{"compound": "Nb2TiGeC4", "space_group": "P3m1", "method": "hybrid DFT (HSE06)", "volume of the conventional unit cell (Z = 1) [Å³]": 105.5}